DFT results

Q: What does r2SCAN+U+rVV10 shifted to the HSE06 gap give for Ge2VBr6 (C2/m)?
A: The refractive index at 589 nm in a direction 33° from the a axis is 2.32, the refractive index n along [010] at λ = 589 nm is 2.43 and the index of refraction at 589 nm for light polarized 45° from the c-axis is 2.44.

Task: estimate the r2SCAN+rVV10 shifted to the HSE06 gap result for KNaNpSe₃ (P2₁/m).
Answer: refractive index at 589 nm in a direction 33° from the a axis 2.48, index of refraction at 589 nm along a principal axis tilted 12° from b 2.57 and index of refraction at 589 nm for light polarized 34° from the c-axis 3.03

Q: What does r2SCAN+rVV10 shifted to the HSE06 gap give for C10H9I3N2 (P-1)?
A: The refractive index at 589 nm in a direction 22° from the a axis is 1.76, the index of refraction at 589 nm for light polarized 39° from the c-axis is 2.07 and the index of refraction at 589 nm along a principal axis tilted 4° from b is 4.30.

Q: What does r2SCAN+rVV10 shifted to the HSE06 gap give for Tl₃Sr₂PaS₆ (C2/m)?
A: The n (E ∥ a, λ = 589 nm) is 2.57, the refractive index n along [010] at λ = 589 nm is 2.58 and the RI (λ = 589 nm, ⊥ ab plane) is 2.70.

Q: What does r2SCAN+rVV10 shifted to the HSE06 gap give for KUI₂Br₈ (P1̄)?
A: The index of refraction at 589 nm for light polarized 34° from the c-axis is 1.97, the refractive index at 589 nm in a direction 27° from the a axis is 2.03 and the index of refraction at 589 nm along a principal axis tilted 39° from b is 2.88.

Q: What does r2SCAN+rVV10 shifted to the HSE06 gap give for C₁₂H₁₈MoN₄O₄ (Cc)?
A: The refractive index n along [010] at λ = 589 nm is 1.75, the refractive index at 589 nm in a direction 24° from the a axis is 1.75 and the index of refraction at 589 nm for light polarized 15° from the c-axis is 1.80.

Q: What does r2SCAN+rVV10 shifted to the HSE06 gap give for C₃₆H₃₄N₄O₄ (P1̄)?
A: The refractive index at 589 nm in a direction 18° from the a axis is 1.65, the index of refraction at 589 nm for light polarized 23° from the c-axis is 2.02 and the index of refraction at 589 nm along a principal axis tilted 27° from b is 3.51.

Q: What does r2SCAN+rVV10 shifted to the HSE06 gap give for Na2SeI6 (R-3)?
A: The ordinary index no at 589 nm (E ⊥ c) is 3.49 and the index of refraction for c-polarized light (589 nm) is 3.78.